Calculations on a vacant Al site in Ga4AlSb5 in R3m, #160 with hybrid DFT (HSE06) (remark: further charges may be stable) yield a transition level above valence band (-2/-3) of 0.76 eV and a transition level below conduction band (-2/-3) of 0.20 eV. With r²SCAN+rVV10 with HSE06 band edges, we obtain for a Cr substitutional on Mg in MgHg2S3 in Imm2, #44 a transition level above valence band (+2/+1) of 0.55 eV, a transition level below conduction band (+2/+1) of 0.99 eV, a transition level above valence band (+1/0) of 1.16 eV and a transition level below conduction band (+1/0) of 0.38 eV. With hybrid DFT (HSE06), we obtain for a N substitutional on O in olivine dimagnesium silicate (on the 4c site with fractional coordinates (0.41, 0.25, 0.27)) a transition level above valence band (+1/0) of 0.96 eV, a transition level below conduction band (+1/0) of 5.73 eV, a transition level above valence band (0/-1) of 2.76 eV and a transition level below conduction band (0/-1) of 3.94 eV. With DFT (r2SCAN), we obtain for a complex of a vacant W site and the H interstitial in tungstenite (tungsten(IV) sulfide) in P63/mmc, #194 a transition level above valence band (0/-1) of 0.16 eV and a transition level above valence band (-1/-2) of 0.68 eV. With r²SCAN with HSE06 band edges, we obtain for a N substitutional on O in hexaboron monoxide in R-3m, #166 (remark: further charges may be stable) a transition level above valence band (0/-1) of 1.53 eV and a transition level below conduction band (0/-1) of 1.27 eV. Calculations on a F substitutional on I in Nb3TeI7 in P3m1, #156 (Wyckoff 3d, x = 0.83, y = 0.17, z = 0.74) with r²SCAN+rVV10 with HSE06 band edges yield a transition level above valence band (+1/0) of 0.26 eV and a transition level below conduction band (+1/0) of 0.91 eV. With r²SCAN+rVV10 with HSE06 band edges, we obtain for a Sb substitutional on Te in BaCaTe4 in P4/nbm, #125 a transition level above valence band (0/-1) of 0.03 eV and a transition level below conduction band (0/-1) of 0.82 eV. With hybrid DFT (HSE06), we obtain for a Li substitutional on Mg in MgHgSe2 in P-4m2, #115 a transition level above valence band (+1/-1) of 0.42 eV and a transition level below conduction band (+1/-1) of 1.09 eV. With DD-RSH-CAM, we obtain for the H interstitial in Hg2ZnTe3 in Cc, #9 a transition level above valence band (+1/0) of 0.89 eV and a transition level below conduction band (+1/0) of 0.00 eV. Calculations on a Mg substitutional on Dy in TlDySe2 in R-3m, #166 with hybrid DFT (HSE06) (remark: 4f levels left out) yield a transition level above valence band (0/-1) of 0.00 eV and a transition level below conduction band (0/-1) of 1.70 eV. Calculations on the Te self-interstitial in Ta6O13(TeO3)2 in P63/m, #176 with DD-RSH-CAM (remark: further charges may be stable) yield a transition level above valence band (+4/+2) of 2.69 eV, a transition level below conduction band (+4/+2) of 2.59 eV, a transition level above valence band (+2/0) of 3.30 eV, a transition level below conduction band (+2/0) of 1.99 eV, a transition level above valence band (0/-1) of 3.43 eV and a transition level below conduction band (0/-1) of 1.85 eV. Calculations on the Mg interstitial in gallium mononitride with DD-RSH-CAM (remark: further charges may be stable) yield a transition level above valence band (+2/+1) of 3.52 eV, a transition level below conduction band (+2/+1) of 0.11 eV, a transition level above valence band (+1/0) of 3.60 eV and a transition level below conduction band (+1/0) of 0.03 eV. With hybrid DFT (HSE06), we obtain for Ta on Zr's site in orthorhombic-I ZrO2 in Pbca a transition level above valence band (+1/0) of 4.67 eV, a transition level below conduction band (+1/0) of 0.71 eV, a transition level above valence band (0/-1) of 5.15 eV and a transition level below conduction band (0/-1) of 0.23 eV. Calculations on a complex of a Zn antisite on the Ga site and a vacant O site in indium gallium zinc oxide in P2/m, #10 (ordered alloy structure) with PBE0 yield a transition level above valence band (+1/-1) of 3.32 eV. With r²SCAN with HSE06 band edges, we obtain for a S substitutional on O in Sr3O(CO4) in I4/mcm, #140 (crystallographic site 16l, atomic coordinates 0.12, 0.62, 0.33) a transition level above valence band (+3/+2) of 0.69 eV, a transition level below conduction band (+3/+2) of 5.89 eV, a transition level above valence band (+2/0) of 1.80 eV, a transition level below conduction band (+2/0) of 4.78 eV, a transition level above valence band (0/-2) of 5.33 eV and a transition level below conduction band (0/-2) of 1.26 eV. With r²SCAN+rVV10 with HSE06 band edges, we obtain for a C substitutional on As in Ca8AsP3I4 in R-3m, #166 a transition level above valence band (+1/0) of 0.37 eV, a transition level below conduction band (+1/0) of 1.90 eV, a transition level above valence band (0/-1) of 1.12 eV and a transition level below conduction band (0/-1) of 1.15 eV. Calculations on a vacant Se site in Cd3ZnSe4 in P-43m, #215 with hybrid DFT (HSE06) yield a transition level above valence band (+2/0) of 1.07 eV and a transition level below conduction band (+2/0) of 0.63 eV. With hybrid DFT (HSE06), we obtain for N on O's site in beta-PbO in Pbcm a transition level above valence band (+3/+2) of 1.12 eV and a transition level below conduction band (+3/+2) of 1.84 eV. With r²SCAN with HSE06 band edges, we obtain for Ag vacancy in rhombohedral AgBiSe2 in R-3m a transition level above valence band (0/-1) of 0.00 eV and a transition level below conduction band (0/-1) of 0.72 eV. With hybrid DFT (HSE06), we obtain for a Be substitutional on Al in Al2HfO5 glass (⟨…⟩ over sites) (remark: this method failed its lab check; a learned potential made the glass) a transition level above valence band (0/-1) of 1.00 eV and a transition level below conduction band (0/-1) of 4.73 eV. With DD-RSH-CAM, we obtain for Sb on Ga's site in GaAl3Sb4 in P-43m (remark: further charges may be stable) a transition level above valence band (+2/+1) of 0.56 eV, a transition level below conduction band (+2/+1) of 0.67 eV and a transition level above valence band (+1/0) of 0.93 eV. Calculations on a Ba substitutional on K in KSc2F7 in Cmmm, #65 with r²SCAN with HSE06 band edges (remark: further charges may be stable; Its formation energy is below zero at every Fermi level, so either the crystal takes up this defect in bulk, or a competing phase that would limit it isn't listed) yield a transition level above valence band (+1/0) of 6.70 eV and a transition level below conduction band (+1/0) of 1.64 eV. Calculations on a Cl substitutional on O in zinc selenite in Pnma, #62 (Wyckoff position 8d at (0.19, 0.08, 0.37)) with hybrid DFT (HSE06) yield a transition level above valence band (+1/0) of 3.11 eV, a transition level below conduction band (+1/0) of 2.07 eV, a transition level above valence band (0/-1) of 3.86 eV and a transition level below conduction band (0/-1) of 1.32 eV. Calculations on a Ge substitutional on As in Ga2Al2As2O9 in Pbam, #55 with r²SCAN with HSE06 band edges yield a transition level above valence band (+1/0) of 1.14 eV, a transition level below conduction band (+1/0) of 3.86 eV, a transition level above valence band (0/-1) of 2.13 eV and a transition level below conduction band (0/-1) of 2.87 eV.